Simulation summary

## MnCmTeO₆ [C2/c]
r²SCAN+U shifted to the HSE06 gap results
RI at 589 nm (39° from the c axis): 1.95
refractive index at 589 nm for light polarized at 40° to a: 2.06
RI at 589 nm (vibration direction 4° from b): 2.13

## WRhB [Cmcm]
r²SCAN results
plasma frequency: 5.05 eV
rms electron group velocity at EF: 4.51 ×10⁵ m/s
λ × ρ0: 9.17 ×10⁻¹⁶ Ω m²
minimum unscreened plasma frequency: 4.10 eV
Drude plasma energy (maximum over directions): 5.87 eV
ρ0λ along the best axis: 6.58 ×10⁻¹⁶ Ω m²

## Mg₃PbSe₄ [Pmmm]
r²SCAN results
directionally averaged hole effective mass (harmonic mean): 0.286 m0

## TaAl₃ deposited on GaAs(001)
r²SCAN results
interface energy: 0.93 J/m^2

## ordered HfS₀.₅Se₁.₅, isolated sheet
GGA-PBEsol results
ionization potential (IP): 5.55 eV

## amorphous Al₀.₇₉La₀.₁₄B₀.₀₇O₁.₂₉N₀.₁₄
r²SCAN+rVV10 results
remark: a learned potential made the glass
longitudinal sound speed cL: 6.74 km/s
transverse sound velocity vt: 3.63 km/s

## lutetium niobate [P2/c], Co replacing Nb (Co_{Nb})
r²SCAN with HSE06 band edges results
remark: further charges may be stable
300 K emission peak width (FWHM) for capture of a CBM electron by the -1 charge state: 0.57 eV

## Ag₂AuCa₃Pt₃Sr₃ [C2], biaxially strained by +2.4% in the (100) plane
HSE06 results
average volume per atom: 27.7 Å³ per atom

## In2Al5As4Sb3 [R3m]
HSE06 results
average volume per atom: 27.1 Å³ per atom

## cobalt distannide [I4/mcm], Cu replacing Co (Cu_{Co}), 1 of 8 replaced
r²SCAN+rVV10 results
average DOS within approximately ±0.4 eV of the Fermi level: 0.468 states/eV per atom

## Ag₄Pd₃Pt [Immm]
r²SCAN results
ε″ (interband, 3 eV): 9.5
ε″ (interband, 5 eV): 4.5

## Na2Ca3B5O8(SO4)2(OH)2Cl [C2/c], O vacancy, site 8f at 0.22 0.03 0.39
HSE06 results
remark: further charges may be stable
(2+/0) defect level above the top of the valence band: 2.84 eV
(2+/0) defect level below the bottom of the conduction band: 4.67 eV

## Pd5Pt4Au [P4/mmm]
r²SCAN results
Curie temperature: 147 K
molecular-field ordering temperature: 205 K
Weiss temperature: 196 K
magnon energy bandwidth: 580 meV

## strontium thiocyanate [C2/c], Si replacing N (Si_{N})
r²SCAN with HSE06 band edges results
N_unpaired (q = +3): 0.00
N_unpaired (q = +2): 1
N_unpaired (q = +1): 0.00
N_unpaired (q = 0): 1
N_unpaired (q = -1): 0.00

## gadolinium scandate [Pnma]
r²SCAN results
remark: with a line 84% as strong at 373 cm⁻¹
frequency ω of the phonon with the highest infrared intensity: 337 cm-1

## KMgFe2Cl8 [C2/m]
r²SCAN+U+rVV10 results
magnetization: 0.33 T
Fermi-level spin polarization: -100 %